r2SCAN with HSE06 band edges run on HfCu2Se3 (space group C2/m), hydrogen interstitial finished: zero-phonon line (ZPL) for electron capture at q = 0 = 0.64 eV, E_rel (e⁻ capture at q = 0) = 0.64 eV
HSE06, with r2SCAN's spin-orbit correction run on ZnCa3Te4 (space group P-43m) finished: calculated bandgap of the photodiode absorber = 2.44 eV
r2SCAN with HSE06 band edges run on BaGe2 (space group Pnma), interstitial H finished: zero-phonon line (ZPL) for electron capture at q = 0 = 0.68 eV, E_rel (e⁻ capture at q = 0) = 0.61 eV
r²SCAN run on GaNi4Zr2Sb (space group P-3m1) finished: bare Drude plasma energy = 3.57 eV, minimum unscreened ħω_p over polarizations = 1.79 eV, energy of the lowest-lying plasmon = 15.72 eV, solar absorptivity of the opaque material = 50 %, daylight transmittance of a 10 nm film = 23 %, spectral extent of optical hyperbolicity = 0.13 eV